First-principles data

glassy Fe0.65Zr0.15B0.2
functional: r2SCAN
remark: a learned potential made the glass
mass per unit volume: 7.153 g cm⁻³
ΔE_f: -0.037 eV atom⁻¹

Rb3SbSe3 (#198)
functional: r2SCAN
crystal density: 3.81 g cm⁻³
E_compound − E_competing phases: -97 meV atom⁻¹
cohesive energy E_c: 2.90 eV atom⁻¹

CuBa5C2O2 (#8)
functional: r2SCAN
crystal density: 4.90 g cm⁻³
E_compound − E_competing phases: 55 meV atom⁻¹
cohesive energy E_c: 4.60 eV atom⁻¹
density of states at the Fermi level: 0.17 per eV per atom

Sn2BaS3 (#15)
functional: r²SCAN+rVV10
crystal density: 4.59 g cm⁻³
observed: Sn2BaS3 (β, orthorhombic): density = 5.055 g/cm³ (powder, calculated from X-ray cell)

B4As3P (#186)
functional: r²SCAN+rVV10
crystal density: 4.75 g cm⁻³
E_compound − E_competing phases: 27 meV atom⁻¹
cohesive energy E_c: 4.94 eV atom⁻¹

MnGa3 (P42/mnm)
functional: r2SCAN
crystal density: 6.61 g cm⁻³
E_compound − E_competing phases: 66 meV atom⁻¹
cohesive energy E_c: 3.03 eV atom⁻¹
density of states at the Fermi level: 0.14 per eV per atom

Ag2CuSbTe4 (I-42m)
functional: r2SCAN
crystal density: 6.04 g cm⁻³
E_compound − E_competing phases: 50 meV atom⁻¹
cohesive energy E_c: 2.71 eV atom⁻¹
density of states at the Fermi level: 0.33 per eV per atom

MgCuIn2 (Cmcm)
functional: r²SCAN+rVV10
crystal density: 6.65 g cm⁻³
E_compound − E_competing phases: 19 meV atom⁻¹
cohesive energy E_c: 2.90 eV atom⁻¹
density of states at the Fermi level: 0.24 per eV per atom

Tl2ZrW3O12 (C2)
functional: r2SCAN
crystal density: 7.15 g cm⁻³

Sc2SBr2 (P3m1)
functional: rev-vdW-DF2
crystal density: 3.98 g cm⁻³
E_compound − E_competing phases: 454 meV atom⁻¹
density of states at the Fermi level: 0.52 per eV per atom

PdRh2Co3 (#155)
functional: r2SCAN
crystal density: 10.61 g cm⁻³
cohesive energy E_c: 4.81 eV atom⁻¹
density of states at the Fermi level: 0.833 per eV per atom

Mn2LaP2 (#139)
functional: r2SCAN
crystal density: 5.57 g cm⁻³
E_compound − E_competing phases: 9 meV atom⁻¹
cohesive energy E_c: 4.48 eV atom⁻¹
density of states at the Fermi level: 0.45 per eV per atom

Ca2(O2)F2 (P-1)
functional: r²SCAN+rVV10
crystal density: 3.24 g cm⁻³
E_compound − E_competing phases: 26 meV atom⁻¹
cohesive energy E_c: 5.22 eV atom⁻¹

rock-salt thorium monocarbide
functional: HSE06
crystal density: 10.57 g cm⁻³
E_compound − E_competing phases: 11 meV atom⁻¹
observed: density = 10.67 g/cm³ (NaCl type, x-ray)

Al2Pd (#225)
functional: r2SCAN
crystal density: 5.18 g cm⁻³
E_compound − E_competing phases: 39 meV atom⁻¹
cohesive energy E_c: 4.39 eV atom⁻¹
density of states at the Fermi level: 0.37 per eV per atom

TiAu2Cu2O4 (#10)
functional: r²SCAN+U
crystal density: 9.32 g cm⁻³
E_compound − E_competing phases: 149 meV atom⁻¹
density of states at the Fermi level: 0.27 per eV per atom